Calculations on rhombohedral ReRaF₆ (space group R3̄m) with DFT-r2SCAN yield a size of the spin moment per rhenium atom with spin-orbit interaction included of 1.45 μB and a total spin magnetic moment with spin-orbit coupling of 2.95 μB per formula unit.
With DFT-r2SCAN, we obtain for orthorhombic Mn₁₂Ta (space group Fmm2) a size of the spin moment per tantalum atom with spin-orbit interaction included of 0.19 μB and a total spin magnetic moment with spin-orbit coupling of 2.54 μB per formula unit.